Simulation summary

| Compound | Space group | Theory | Result |
|---|---|---|---|
| Au1 F6 Fe1 | R-3, no. 148 | r2SCAN+U | cell volume V (hexagonal axes) 322.3 Å³; number of atoms in the cell 24; volume per atom 13.43 Å³ |
| F1 K3 O4 Se1 | P-43m, no. 215 | r2SCAN meta-GGA | cell volume V 168.3 Å³; number of formula units Z 1 |
| Ag1 Na1 Se1 | Cmcm, no. 63 | HSE06 hybrid DFT | cell volume V (12 atoms) 285.6 Å³ |
| Mo1 N2 Ta1 | P-6, no. 174 | r2SCAN meta-GGA | cell volume V (12 atoms) 133.4 Å³; volume per atom 11.12 Å³ |
| HfRuN2 | P-6m2 | DFT (PBE) | cell volume V (4 atoms) 44.31 Å³ |
| Hg4 Se3 Te1 | Cm, no. 8 | r2SCAN meta-GGA | cell volume V 495.8 Å³; number of formula units Z 2; volume per atom 30.98 Å³ |
| Cd1 Ge1 K2 Te4 | I-4, no. 82 | HSE06 hybrid DFT | cell volume V (Z = 2) 620.1 Å³; volume per atom 38.75 Å³ |
| Al1 Ge2 Rh2 | P3m1, no. 156 | r2SCAN+rVV10 | cell volume V (5 atoms) 76.75 Å³ |
| Cd1 Cs1 I6 Np1 | C2, no. 5 | r2SCAN+U | cell volume V (18 atoms) 942.8 Å³ |
| Pd1 Ta1 Te4 | Cm, no. 8 | rev-vdW-DF2 | cell volume V 312.9 Å³; number of formula units Z 2 |
| C2 Si1 Zr1 | P63mc, no. 186 | r2SCAN meta-GGA | cell volume V 106.6 Å³; number of atoms in the cell 8; volume per atom 13.32 Å³ |
| Al1 Ga2 Sb3 | P3m1, no. 156 | DFT (PBEsol) | cell volume V 344.6 Å³; number of formula units Z 2 |